First-principles data

At the DFT-r2SCAN level, the yttrium ruthenium phosphide YRu2P2 (I4/mmm) shows a unit cell volume (10 atoms) of 155.5 Å³.
At the rVV10 level, the zirconium tin telluride ZrSn2Te6 (C2/m) shows a cell volume V of 591.0 Å³ and a number of atoms in the cell of 18.